With r2SCAN meta-GGA, we obtain for Ge (111) covered by Sc₃In an interfacial energy of -1.08 J/m2.